| Crystal | Symmetry | Case | Theory | Remark | Result |
|---|---|---|---|---|---|
| V₂O₃(SeO₃)₂ | P2₁/c | Vac_{V} center, Wyckoff position 4e at (0.39, 0.13, 0.63) | r2SCAN+rVV10 with HSE06 band edges | - | number of unpaired electrons (q = +3) 0.00; number of unpaired electrons (q = +2) 1; number of unpaired electrons (q = +1) 0.00; number of unpaired electrons (q = -1) 2; number of unpaired electrons (q = -2) 1; number of unpaired electrons (q = -3) 0.00 |
| Ca-La-Mg compound Ca₁₄LaMg | P4/mmm | - | DFT (r2SCAN) | - | magnetic moment 0.00 μB/atom |
| La₂Zn₂SbAsO₂(102) surface | P4mm | Zn termination above O and As, from the bulk band edges | hybrid DFT (HSE06) | - | E_vac − E_CBM 3.15 eV |
| strontium thorium vanadium oxide SrThV₂O₈ | I-4 | - | r2SCAN+U | - | incompressibility 132 GPa |
| potassium vanadium oxide K₃VO₄ | Pnma | non-spin-polarized | r2SCAN+U | - | crystal density 2.77 g cm⁻³ |
| Ni-Au-Ga compound Ni₃Au₂Ga₈ | Cmmm | - | DFT (r2SCAN) | - | Ga 4p orbital occupancy per atom 2.2; occupied Ga 4p band center relative to the Fermi level -4.30 eV |
| NiP₂O₇ | C2 | - | r2SCAN+U shifted to the HSE06 gap | - | refractive index (589 nm, nearly ⊥ ab plane) 2.01; index of refraction along b at a wavelength of 589 nm 2.76; principal refractive index at 589 nm (3° from a) 2.28 |
| CmAt₃ | R-3 | - | r2SCAN+rVV10 | - | basal-plane hole effective mass 2.0 m₀; effective hole mass along the crystallographic c axis 0.50 m₀ |
| sodium chromium fluoride NaCrF₆ | Pnma | (101) surface, F termination above 2 F and Na₂Cr | r2SCAN+U | - | atom-projected moment m of the Cr atoms closest to the surface 0.84 μ_B |
| Pm-3m LuMg(100) grown on Pnma MoGe₂(101) | - | - | r2SCAN+rVV10 | - | W_sep 3.61 J/m2; minimum interfacial distance 2.54 Å; ΔΦ (LuMg relative to MoGe₂) -1.46 eV |
| BaGeO3 | P212121 | - | DFT (r2SCAN) | without LO-TO splitting | maximum zone-center phonon frequency (no LO-TO splitting) 809 cm^-1 |
| Hg3AuSi2OF13 | P1 | (-111) surface | DFT (r2SCAN) | - | surface formation energy 0.23 J/m2 |
| magnesium titanium tin oxide Mg₄TiSnO₈ | P-1 | - | rigid-ion Morse (force field) | - | volume 12.3 A^3/atom |
| GeSiON₂ | Cm | - | DFT (r2SCAN) | - | conduction-band Fröhlich electron–phonon coupling constant 1.08; electron polaron binding energy 106 meV; effective mass of the electron polaron 0.55 m₀; valence-band Fröhlich constant 3.08; hole polaron binding energy 309 meV; polaron effective mass mp* (holes) 6.5 m₀ |
| Cs₄Mg₂Cd₂Sb₃As | Fmm2 | pressurized to 1.5 GPa | DFT (PBEsol) | - | volume 32.0 A^3/atom |
| GeSb₂Te₄ | R3m | Sn_{Sb} center, 3a site at (0, 0, 0.57) | DD-RSH-CAM | - | transition level ε(0/-) measured from the VBM 0.00 eV; transition level ε(0/-) measured down from the CBM 0.34 eV |
| Mn-Cu-In-Sn compound Mn₂Cu₄InSn | R-3m | - | DFT (r2SCAN) | - | volume 14.8 A^3/atom |
| BaVO2(PO4) | P21/c | - | DFT (r2SCAN) | - | max. phonon frequency 1153 cm^-1; highest zone-center longitudinal optical phonon frequency 1153 cm^-1; arithmetic mean of the phonon frequencies 443 cm^-1; Debye temperature from the first moment of the phonon density of states 850 K; maximum phonon gap width Δω_max 153 cm^-1; zero-point energy 82.4 meV/atom |
| calcium titanium fluoride CaTiF₆ | Fm-3m | (001) surface, slab thickness = 12.3 Å | hybrid DFT (HSE06) | - | valence band maximum below the vacuum level 10.83 eV |
| double perovskite La₂ZnRhO₆ | - | - | hybrid DFT (HSE06) | - | largest principal hole effective mass 19 m₀; mdh* 4.3 m₀; valence band effective density of states Nv at 300 K 2.2e+20 cm^-3 |
| Nb₆SiSb | Pm-3 | - | DFT (r2SCAN) | - | rigidity modulus 75 GPa; modulus of elasticity 198 GPa |
| R-3 Ba₂BiSbO₆(10-11) with a P6₃/mmc V₂GaC(0001) overlayer | - | - | r2SCAN+rVV10 with HSE06 band edges | this method failed a lab check: a barrier's change between two metals on one substrate | p-type SBH 1.88 eV |
| K₂CaSi₂O₅(CO₃) | P6₃22 | at 300 kelvin | DFT (r2SCAN) | - | volumetric specific heat at constant volume 2.01 MJ/(m³ K) |
| Fe-Ni-Ir-Zn compound FeNiIrZn | I-4m2 | - | DFT (r2SCAN) | - | Fe magnetic moment 3.25 μ_B; Ni magnetic moment 0.69 μ_B; Ir magnetic moment 0.53 μ_B |
| lithium iron oxide Li₇Fe₅O₁₂ | C2 | - | r2SCAN+U | - | valence-band separation Ev1 − Ev2 within the VBM spin channel 0.02 eV |
| barium copper titanium sulfide BaCuTiS₃ | Cmcm | - | DFT (r2SCAN) | - | valence band effective density of states Nv at 300 K 4.9e+20 cm^-3; valence-band separation Ev1 − Ev2 within the VBM spin channel 0.00 eV; E_VBM − E_VBM(opposite spin) 0.56 eV |
| magnesium zirconium niobium nitride Mg₂ZrNb₃N₆ | C2/m | - | DFT (r2SCAN) | - | hyperbolic window width 0.46 eV; absorptive part ε2 of the interband dielectric function averaged from 800 to 2500 nm 22 |
| K₂AlH₄F | P4/mmm | - | DFT (r2SCAN) | - | average atomic basin volume of potassium from Bader analysis 21.2 Å³; average atomic basin volume of aluminum from Bader analysis 4.0 Å³; average atomic basin volume of hydrogen from Bader analysis 14.6 Å³; average atomic basin volume of fluorine from Bader analysis 13.2 Å³ |
| KLi₄NBr₂ | R-3m | - | hybrid DFT (HSE06) | - | minimum optical phonon frequency ω_min at the Γ point (imaginary modes negative) 66.98 cm^-1 |
| Ca-La-In compound CaLa₂In₂ | P4/mbm | - | DFT (r2SCAN) | - | electric field gradient Vzz at Ca 3.23 ×10²¹ V/m²; electric field gradient asymmetry η at the calcium nucleus 0.00; modulus of the calcium nuclear quadrupole coupling e²Qq/h 3.18 MHz; highest nuclear quadrupole resonance frequency of calcium 0.682 MHz; electric field gradient Vzz at La 10.7 ×10²¹ V/m²; electric field gradient asymmetry η at the lanthanum nucleus 0.39 |
| sodium uranium neptunium nitride Na₃U₂NpN₆ | C2/m | - | DFT (r2SCAN) | - | U 6d orbital occupancy per atom 1.8; occupied U 6d band center relative to the Fermi level -3.79 eV; U 5f orbital occupancy per atom 2.6; occupied U 5f band center relative to the Fermi level -1.88 eV; Np 6d orbital occupancy per atom 1.7; occupied Np 6d band center relative to the Fermi level -3.59 eV |
| BaMnB₂O₅ | P2₁/c | at 300 kelvin | r2SCAN+U | - | κL 2.4 W/mK; kL (no isotope scattering) 2.5 W/mK; lattice thermal conductivity of a polycrystal with 100 nm grains 1.8 W/mK; thermal diffusivity α (lattice only) 1.2 mm²/s; volumetric specific heat at constant volume 2.09 MJ/(m³ K); heat-capacity-weighted anharmonic phonon linewidth as a percentage of frequency 2.6 |